Calculated properties

According to r2SCAN+SOC, Hf3N (P6322) has a conventional cell volume (8 atoms) of 138.6 Å³. At the DFT (r2SCAN) level, rock-salt barium monoxide shows a conventional cell volume of 170.4 Å³ and a number of atoms in the cell of 8. At the MACE-MPA-0 (machine-learned potential) level, NaNS2 (Imm2) (remark: doubtful: it relaxed to a cell whose proportions differ from the given one's by over 8%) shows a conventional cell volume (Z = 2) of 184.2 Å³. At the DFT (r2SCAN) level, Si₈C₂Sn₃Ge₃ (C2, monoclinic) shows a conventional cell volume of 637.1 Å³, a number of formula units Z of 2 and a volume per atom of 19.91 Å³. At the DFT (r2SCAN) level, In₂Pd₈Mn (C2/m, monoclinic) shows a conventional cell volume (22 atoms) of 347.4 Å³. According to DFT (r2SCAN), Ti₅Si₃Te (C2/c, monoclinic) has a conventional cell volume of 1176 Å³ and a number of formula units Z of 8. At the MACE-MPA-0 (machine-learned potential) level, Hf₂Ge (I4/mcm, tetragonal) shows a conventional cell volume of 232.3 Å³ and a number of formula units Z of 4. At the r2SCAN+U level, K2NaUCl6 (P21/c) shows a conventional cell volume of 594.2 Å³ and a number of formula units Z of 2. At the DFT (r2SCAN) level, Si₁₂BC₁₁ (P3m1, trigonal) shows a conventional cell volume (24 atoms) of 252.7 Å³. At the DFT (LDA) level, AlGaP₂ (P4̄m2, tetragonal) shows a conventional cell volume of 160.3 Å³, a number of formula units Z of 2 and a volume per atom of 20.04 Å³. At the r2SCAN+rVV10 level, MnCs₂GeCl₆ (Amm2, orthorhombic) shows a conventional cell volume of 556.4 Å³ and a number of formula units Z of 2. At the optB88-vdW level, PdNb2Se6 (C2/m) shows a conventional cell volume (Z = 2) of 415.7 Å³. According to WC, AuMgB₄ (P6/mmm, hexagonal) has a conventional cell volume (Z = 1) of 59.44 Å³. At the DFT (r2SCAN) level, defect chalcopyrite HgGa2Se4 (I-4) shows a conventional cell volume (Z = 2) of 366.3 Å³ and a volume per atom of 26.16 Å³. At the r2SCANh level, Al₆Ca₄O₁₂Te (I4̄3m, cubic) shows a conventional cell volume of 765.0 Å³, a number of atoms in the cell of 46 and a volume per atom of 16.63 Å³. According to r2SCAN+rVV10, La3AuTe2 (C2/m) has a conventional cell volume of 782.4 Å³ and a number of formula units Z of 4.